compound; symmetry; method; result
ordered Rb0.75K0.25H; Cmmm; AM05; unit-cell volume (16 atoms) 421.0 Å³
LaCo3P2; Pmmn; r2SCAN; "unit cell volume 505.8 Å³; number of formula units Z 6"